Calculations on Ba2Hf3O8 in C2/m, monoclinic (temperature: 600 K) with r²SCAN yield an intragrain lattice thermal conductivity along a for a grain size of 100 nm of 1.6 W/(m K), a lattice thermal conductivity along the b axis within a single 100 nm grain of 2.3 W/(m K) and a lattice thermal conductivity along the c axis within a single 100 nm grain of 2.6 W/(m K).